LiNi3Ge [Cmcm] by DFT (r2SCAN) => formation energy -0.2 eV/atom
Mg5Zn2In4 [Pbam] by DFT (r2SCAN) => avg. Bader charge (Mg) 1.49 e, avg. Bader charge (Zn) -1.46 e, avg. Bader charge (In) -1.13 e
(1 1 0) ScTi2 surface [Cmcm], Ti termination above Sc by DFT (r2SCAN) => direction-averaged surface stress (tensile positive) 3.4 N/m
pyrochlore Dy2Ru2O7 by DFT (r2SCAN) => electron effective mass m* 1.30 m0